[MACE-MPA-0 (machine-learned potential)] Hf2N2Te (space group Immm, No. 71): volume of the conventional unit cell = 189.0 Å³, number of atoms in the cell = 10